compound  symmetry  functional  volume [Å³/atom]
TiAlB4  P6/mmm  r2SCAN meta-GGA  8